Q: What does Ziman's formula (on r2SCAN's electron-phonon coupling, with PBEsol's spin-orbit correction) give for PdHf2 (space group I4/mmm, tetragonal)?
A: The phonon-limited TCR at 300 K (r2SCAN, including any SOC correction) is 0.347 % per K.

Q: What does Ziman's formula (on r2SCAN's electron-phonon coupling, with PBEsol's spin-orbit correction) give for In3PtCa3Ge2 (space group P-62m, hexagonal)?
A: The phonon-limited TCR at 300 K (r2SCAN, including any SOC correction) is 0.353 % per K.